Calculated properties

We ran r2SCAN+rVV10 on TlK2RbCl4 in P2/m, No. 10 and found that its field gradient Vzz (Rb) is -0.94 ×10²¹ V/m², its field gradient's asymmetry (Rb) is 0.48, its quadrupole coupling size (Rb) is 3.03 MHz, its highest NQR line (Rb) is 1.57 MHz, its field gradient Vzz (Tl) is -1.71 ×10²¹ V/m² and its field gradient's asymmetry (Tl) is 0.01.